Computed values

compound & symmetry & theory & volume of the unit cell [Å³] & number of formula units Z \\
\hline
Cu$_{2}$Ta$_{2}$Hf$_{2}$Ge$_{2}$Si$_{4}$SeS & P4mm, no. 99 & r2SCAN & 220.8 & 1 \\